DFT results

Calculations on cubic PrN(100) covered by TiSi2(010) (Cmcm) with r²SCAN+rVV10 with HSE06 band edges (remark: this method failed a lab check: a barrier's change between two metals on one substrate; 4f levels left out) yield a barrier height ΦBn of -0.381 eV and a barrier height ΦBp of 0.799 eV.